First-principles data

r²SCAN run on In6 Pd4 Sr1 [I-42m] finished: energy above hull = 33 meV/atom, cohesive energy = 3.54 eV/atom, states at Fermi level = 0.52 per eV per atom, unenhanced Sommerfeld coefficient = 13.6 mJ/(mol K²), density = 8.06 g/cm³
PBEsol+DMFT run on Au1 Co1 Ru6 [Pm-3], using the Ru₆CoCu cell parameters finished: electronic heat capacity coefficient γ = 39.096 mJ/(mol K²)
r2SCAN+rVV10 run on Ce1 Cs2 Pa2 Se6 [C2/m] finished: energy above hull = 39 meV/atom, cohesive energy = 5.00 eV/atom, states at Fermi level = 0.38 per eV per atom, unenhanced Sommerfeld coefficient = 9.9 mJ/(mol K²), density = 5.53 g/cm³, formation energy with spin-orbit coupling = -1.735 eV/atom
r2SCAN+rVV10, harmonic, at constant volume run on B1 Mg1 [R-3m] finished: harmonic heat capacity at 298 K by r2SCAN = 35.2 J/(mol K)